DFT-r2SCAN run on MgPd4Te (Amm2) finished: E above hull = 85 meV/atom, cohesion energy = 3.82 eV/atom, N(E_F) = 0.38 per eV per atom, bare Sommerfeld coefficient = 5.34 mJ/(mol K²), calculated density = 9.74 g/cc, SOC-corrected formation energy = -0.409 eV/atom
DFT-r2SCAN run on monoclinic RhPt5 (C2/m) finished: E above hull = 7 meV/atom, cohesion energy = 5.65 eV/atom, N(E_F) = 1.24 per eV per atom, bare Sommerfeld coefficient = 17.58 mJ/(mol K²), calculated density = 19.74 g/cc, SOC-corrected formation energy = -0.011 eV/atom
DFT-r2SCAN run on orthorhombic MnRuAs2 (Pmn21) finished: E above hull = 54 meV/atom, cohesion energy = 4.19 eV/atom, N(E_F) = 0.46 per eV per atom, bare Sommerfeld coefficient = 4.36 mJ/(mol K²), calculated density = 8.08 g/cc
DFT-r2SCAN run on hexagonal Ti2Ga (P63/mmc) finished: E above hull = 0.0 meV/atom, cohesion energy = 4.53 eV/atom, N(E_F) = 0.70 per eV per atom, bare Sommerfeld coefficient = 4.98 mJ/(mol K²), calculated density = 5.68 g/cc
DFT-r2SCAN run on La3Pt2Ga3 (Cmcm) finished: E above hull = 52 meV/atom, cohesion energy = 4.95 eV/atom, N(E_F) = 0.66 per eV per atom, bare Sommerfeld coefficient = 12.48 mJ/(mol K²), calculated density = 8.63 g/cc, SOC-corrected formation energy = -0.986 eV/atom
r2SCAN+rVV10 run on monoclinic LiPdBr6 (C2/m) finished: E above hull = 134 meV/atom, cohesion energy = 2.36 eV/atom, N(E_F) = 0.24 per eV per atom, bare Sommerfeld coefficient = 4.56 mJ/(mol K²), calculated density = 3.75 g/cc
DFT-r2SCAN run on La2YGa4 (Immm) finished: E above hull = 53 meV/atom, cohesion energy = 4.05 eV/atom, N(E_F) = 0.70 per eV per atom, bare Sommerfeld coefficient = 11.55 mJ/(mol K²), calculated density = 6.11 g/cc
DFT-r2SCAN run on rhombohedral Ta2MnAl3 (R-3m) finished: E above hull = 0.0 meV/atom, cohesion energy = 5.35 eV/atom, N(E_F) = 0.50 per eV per atom, bare Sommerfeld coefficient = 7.02 mJ/(mol K²), calculated density = 9.05 g/cc, SOC-corrected formation energy = -0.368 eV/atom
r2SCAN+rVV10 run on tetragonal Ba8As5S (I-4) finished: E above hull = 21 meV/atom, cohesion energy = 4.09 eV/atom, N(E_F) = 0.79 per eV per atom, bare Sommerfeld coefficient = 26.2 mJ/(mol K²), calculated density = 5.21 g/cc
DFT-r2SCAN run on monoclinic Ce5ZrN6 (C2/m) finished: E above hull = 16 meV/atom, cohesion energy = 6.26 eV/atom, N(E_F) = 0.87 per eV per atom, bare Sommerfeld coefficient = 24.5 mJ/(mol K²), calculated density = 7.83 g/cc
DFT-r2SCAN run on TaNiIr (Cmcm) finished: E above hull = 40 meV/atom, cohesion energy = 7.09 eV/atom, N(E_F) = 0.53 per eV per atom, bare Sommerfeld coefficient = 3.78 mJ/(mol K²), calculated density = 16.26 g/cc, SOC-corrected formation energy = -0.518 eV/atom
DFT-r2SCAN run on hexagonal RhAl6Si2 (P-62m) finished: E above hull = 70 meV/atom, cohesion energy = 4.28 eV/atom, N(E_F) = 0.17 per eV per atom, bare Sommerfeld coefficient = 3.60 mJ/(mol K²), calculated density = 3.75 g/cc